Simulation summary

Crystal	Space group	Case	Theory	Remark	Result
tetragonal spinel copper manganite	-	-	r2SCAN+U	-	V$_{zz}$ at the Cu nucleus -7.32 ×10²¹ V/m²; asymmetry parameter of the electric field gradient at Cu 0.00; absolute value of the nuclear quadrupole coupling constant of copper 39.0 MHz; Cu NQR frequency ν$_{NQR}$ (highest line) 19.5 MHz; V$_{zz}$ at the Mn nucleus -1.56 ×10²¹ V/m²; asymmetry parameter of the electric field gradient at Mn 0.96
Zn$_{3}$Mo$_{2}$O$_{9}$	P2$_{1}$/m	-	r²SCAN	-	Mo–O nearest-neighbor distance 1.75 Å; Zn–O nearest-neighbor distance 1.94 Å
La$_{3}$MnS$_{6}$	Cmc2$_{1}$	-	r2SCAN+rVV10	-	5d-projected local density of states at the Fermi level per eV per lanthanum atom 0.039; 4f-projected local density of states at the Fermi level per eV per lanthanum atom 0.019; 3d-projected local density of states at the Fermi level per eV per manganese atom 0.68; 3p-projected local density of states at the Fermi level per eV per sulfur atom 0.23
amorphous Mo80Si20	-	-	r²SCAN	a learned potential made the glass	isochoric specific heat capacity from harmonic phonons at 500 K 0.293 J/(g K); isochoric specific heat capacity from harmonic phonons at 600 K 0.296 J/(g K)
Rb$_{2}$MgCrF$_{6}$	I4/mmm	-	r2SCAN+U	-	crystallographic density D$_{x}$ 4.23 g cm⁻³
Ba4Ga2O7	P21/c	Sn on Ga's site, site 4e at 0.07 0.07 0.2	HSE	-	charge-state transition level (+/-) referenced to the VBM 3.16 eV; charge-state transition level (+/-) under the CBM 1.88 eV
Ca$_{3}$Cu$_{6}$Ga$_{2}$	Im$\bar{3}$m	-	r²SCAN	-	3d-projected local density of states at the Fermi level per eV per calcium atom 0.59; 3d-projected local density of states at the Fermi level per eV per copper atom 0.14; 4s-projected local density of states at the Fermi level per eV per gallium atom 0.033; 4p-projected local density of states at the Fermi level per eV per gallium atom 1.16
Ba$_{2}$La$_{2}$Ge$_{4}$O$_{13}$	C2/c	-	r²SCAN	-	mean atoms-in-molecules (AIM) charge on Ba 1.66 e; mean atoms-in-molecules (AIM) charge on La 2.23 e; mean atoms-in-molecules (AIM) charge on Ge 2.42 e; mean atoms-in-molecules (AIM) charge on O -1.34 e
Ag$_{2}$SnSiTe$_{4}$	Fmm2	-	HSE06 + SOC	-	undoped thermopower at 600 K with ∇T along a -309 uV/K; undoped thermopower at 900 K with ∇T along a -216 uV/K; undoped thermopower at 600 K with ∇T along b 287 uV/K; undoped thermopower at 900 K with ∇T along b 182 uV/K; undoped thermopower at 600 K with ∇T along c -177 uV/K; undoped thermopower at 900 K with ∇T along c -136 uV/K
LiSr2Fe2N3	C2/c	-	r²SCAN	-	V$_{zz}$ at the Li nucleus -0.50 ×10²¹ V/m²; asymmetry parameter of the electric field gradient at Li 0.02; absolute value of the nuclear quadrupole coupling constant of lithium 0.480 MHz; Li NQR frequency ν$_{NQR}$ (highest line) 0.240 MHz; V$_{zz}$ at the Sr nucleus -5.42 ×10²¹ V/m²; asymmetry parameter of the electric field gradient at Sr 0.64
C$_{4}$H$_{12}$Cl$_{2}$PdS$_{2}$	P2$_{1}$/c	-	r2SCAN+rVV10 shifted to the HSE06 gap	-	long-wavelength refractive index 1.84; ε$_{∞}$ 3.39; refractive index n (λ = 589 nm) 1.89; static electronic birefringence 0.120; birefringence value (Δn) at λ = 589 nm 0.147; V-number 21
SrCu$_{2}$O$_{4}$	I4$_{1}$/a	(001) slab, half a layer of Cu termination above 2 O, from the bulk band edges	HSE	-	surface electron affinity χ 3.9 eV
SrYCuTe2Se	Cmcm	-	r2SCAN and r2SCAN+rVV10	-	ε$_{∞}$ 8.06; phonon contribution to the static permittivity 7.14; n 2.84; birefringence 0.112; R (below E$_{g}$) 0.229; electronic part of the polarisability (α$_{el}$) 27.3 Å³ per formula unit
TaW2SnS8	P3m1	-	r2SCAN+D3(BJ)	-	mean density of states in a window of roughly ±0.4 eV centred on E$_{F}$ 0.204 states/eV per atom
ZnGaSe2	Pm	-	r2SCAN+rVV10	-	E$_{f}$ -0.7 eV atom⁻¹
CaInAlF$_{6}$	P312	neutral Cu interstitial, 27-atom simulation cell	DD-PBE0	-	calculated electronic gap between occupied and empty levels 2.855 eV; net spin magnetisation per cell 1 μ_B; max. atomic spin moment m$_{s}$ 0.173 μ_B